YNiAl4Ge2 (space group R-3m) | r2SCAN | volume of the conventional unit cell (hexagonal axes) 442.7 Å³ | number of formula units Z 3
titanium telluride (Ti2Te3) (space group R-3, No. 148) | r2SCAN+rVV10 | cell volume (hexagonal axes) 753.9 Å³ | number of formula units Z 6
copper scandium gallium selenide (Cu2ScGaSe4) (space group I-42m, No. 121) | HSE06 | volume of the conventional unit cell (16 atoms) 373.5 Å³
sodium iodide (NaI) (space group Pm-3m, No. 221) | PET-OMat-S (machine-learned potential) | unit cell volume 67.17 Å³ | number of formula units Z 1
thallium lanthanum fluoride (TlLaF4) (space group P4/mmm, No. 123) | PBEsol | unit cell volume 108.0 Å³ | number of formula units Z 1
Li12BaSn intermetallic (space group Fm-3c, No. 226) | r2SCAN | conventional cell volume (Z = 8) 2768 Å³ | volume per atom 24.71 Å³
Zn3Mg3Te2Se4 (space group Cm, No. 8) | AM05 | cell volume V (Z = 2) 636.7 Å³
L12 Pt3Lu (space group Pm-3m, No. 221) | PBE | cell volume 68.12 Å³ | number of formula units Z 1
SnC (space group P-6m2) | rev-vdW-DF2 | cell volume (2 atoms) 29.39 Å³ | volume per atom 14.69 Å³
tantalum vanadium selenide (TaVSe5) (space group P2/m, No. 10) | AM05 | volume of the unit cell (14 atoms) 381.8 Å³ | volume per atom 27.27 Å³
Pu3Sn intermetallic (space group P4mm, No. 99) | r2SCAN | conventional cell volume 103.7 Å³ | number of atoms in the cell 4
lanthanum bromide (LaBr) (space group P-6m2, No. 187) | r2SCAN+rVV10 | unit cell volume 57.92 Å³ | number of formula units Z 1
AuCdSn2 intermetallic (space group P-3m1, No. 164) | PBE | unit cell volume 104.4 Å³ | number of atoms in the cell 4
tungsten aluminum boride (W8Al3B) (space group P422, No. 89) | HSE06 | unit cell volume (Z = 1) 172.8 Å³
C20H10Br8O4 (space group P-1, No. 2) | rVV10 | cell volume V (Z = 1) 588.0 Å³ | volume per atom 14.00 Å³
Cd2Zn2SnGeO8 (space group Pmm2) | LDA | volume of the unit cell 167.3 Å³ | number of formula units Z 1